Calculated properties

We ran r²SCAN on U4Tc7Si6 (Im-3m) and found that its reflectivity for light of wavelength 450 nm is 56 %, its reflectivity for light of wavelength 550 nm is 59 %, its reflectivity for light of wavelength 633 nm is 58 % and its reflectivity for light of wavelength 650 nm is 58 %. When PtVTa₂ (P4₂/mmc, #131) is calculated with r²SCAN, the reflectivity for light of wavelength 450 nm is 63 %, the reflectivity for light of wavelength 550 nm is 62 %, the reflectivity for light of wavelength 633 nm is 63 % and the reflectivity for light of wavelength 650 nm is 63 %. When SnPt₈ (I4/mmm, #139) is calculated with r²SCAN, the reflectivity for light of wavelength 450 nm is 60 %, the reflectivity for light of wavelength 550 nm is 64 %, the reflectivity for light of wavelength 633 nm is 67 % and the reflectivity for light of wavelength 650 nm is 67 %. We ran r2SCAN+rVV10 on AuY₄Te₂S (P2/m, #10) and found that its reflectivity for light of wavelength 450 nm is 28 %, its reflectivity for light of wavelength 550 nm is 29 %, its reflectivity for light of wavelength 633 nm is 32 % and its reflectivity for light of wavelength 650 nm is 33 %.